Computed values

1. sodium palladium oxide Na$_{2}$PdO$_{2}$ (space group Immm, orthorhombic): r2SCAN with HSE06 band edges p type limit above valence band -1.11 eV, n type limit below conduction band 0.76 eV
2. iron silicide FeSi$_{2}$ (space group Cmce, orthorhombic): r2SCAN with HSE06 band edges p type limit above valence band -0.08 eV, n type limit below conduction band 0.17 eV
3. MgGe$_{2}$O$_{5}$ (space group P$\bar{1}$, triclinic): r2SCAN with HSE06 band edges p type limit above valence band 1.44 eV, n type limit below conduction band 0.56 eV
4. YSbSe$_{3}$ (space group P2$_{1}$/m, monoclinic): r2SCAN+rVV10 with HSE06 band edges p type limit above valence band 0.01 eV, n type limit below conduction band 0.37 eV
5. barium magnesium phosphide BaMg$_{2}$P$_{2}$ (space group P$\bar{3}$m1, trigonal): r2SCAN+rVV10 with HSE06 band edges p type limit above valence band 0.21 eV, n type limit below conduction band -0.88 eV